Computed values

| Formula | Symmetry | Case | Method | Resistivity change with the assumed scattering rate scaled by 0.1 [%] | κe(600 K) from paramagnetic DMFT [W/m-K] |
|---|---|---|---|---|---|
| MnFeGe2 | P21 | j: 0.5, double counting: fixed, bands: r2scan, kelvin: 600 | r2SCAN+DMFT at 600 K with J = 0.5 eV and a fixed double counting | 40 | 5.6 |
| cubic ScCo4In | F-43m | double counting: fixed, bands: r2scan, kelvin: 600 | r2SCAN+DMFT at 600 K with a fixed double counting | 45 | 20.6 |